Calculated properties

hexagonal tungsten diarsenide in P6₃/mmc by MACE-MPA-0 (machine-learned potential) (remark: doubtful: it relaxed to a cell whose proportions differ from the given one's by over 8%) → conventional cell volume (Z = 2) 113.3 Å³
Cs2TeO4 in Pnma by r²SCAN → unit cell volume (Z = 4) 668.9 Å³
Sc4Zn3CdSn4 in Imm2 by r²SCAN → unit cell volume (24 atoms) 491.6 Å³
triclinic S₂O₃Cl₄ in P1̄ by r²SCAN+D4 → unit cell volume (18 atoms) 403.0 Å³, volume per atom 22.39 Å³
monoclinic In₂Ga₂BAlAs₆ in Cm by LDA → volume of the unit cell 529.5 Å³, number of formula units Z 2
U5O13 in Pmmm by r²SCAN+U → cell volume V 322.9 Å³, number of atoms in the cell 18
orthorhombic Pt₁₇Ge₉ in Amm2 by r²SCAN → unit cell volume 827.3 Å³, number of atoms in the cell 52
trigonal SnCd₅S₅Te in P3m1 by BEEF-vdW → unit-cell volume 283.7 Å³, number of formula units Z 1, volume per atom 23.64 Å³
MoPt2-type Pt₂V in Immm by r²SCAN → cell volume (Z = 2) 87.30 Å³
monoclinic dithallium tritelluride in Cc by PBE+D3 (remark: D3 may have made this false) → volume of the conventional unit cell 716.4 Å³, number of atoms in the cell 20
orthorhombic Co₂Rh₃Ca₂B₄ in Fmmm by PBE → volume of the unit cell (44 atoms) 565.4 Å³
hexagonal Bi₂Mn₂Ba₂O in P6₃/mmc by r²SCAN+rVV10 → unit-cell volume (Z = 2) 396.6 Å³
A15 AuV₃ by r²SCAN → cell volume 113.4 Å³, number of formula units Z 2, volume per atom 14.17 Å³
triclinic tungsten oxide tetrafluoride in P1̄ by PBE+U (remark: it relaxed far from the starting structure) → volume of the unit cell 482.9 Å³, number of atoms in the cell 24
pyrite-type platinum dibismuthide by r²SCAN → unit cell volume (12 atoms) 310.2 Å³
orthorhombic phosphorus oxynitride in I2₁2₁2₁ by r²SCAN → cell volume V (12 atoms) 149.0 Å³
monoclinic Ti₄CCl₄ in P2/m by r²SCAN+D4 → cell volume V (9 atoms) 155.7 Å³
KAlP2S6 in Fdd2 by r²SCAN+rVV10 → cell volume 2042 Å³, number of atoms in the cell 80
trigonal ZrTi₂C₃ in P3̄m1 by PET-MAD-S 1.6 (machine-learned potential) → volume of the unit cell 67.29 Å³, number of atoms in the cell 6
tetragonal Cd₃Pd in I4/mmm by r²SCAN → volume of the conventional unit cell (Z = 2) 148.4 Å³
trigonal HgPdS₂ in P3m1 by MACE-MPA-0 (machine-learned potential) → cell volume (4 atoms) 84.87 Å³
HfWSi2C4 in P3m1 by MS-PBEl → volume of the conventional unit cell 98.60 Å³, number of atoms in the cell 8, volume per atom 12.32 Å³
orthorhombic ZnMg₁₄CuO₁₆ in Pmmm by r²SCAN+U → unit cell volume (32 atoms) 298.6 Å³
cubic titanium in Im3̄m by vdW-DF-cx → unit cell volume 33.05 Å³, number of atoms in the cell 2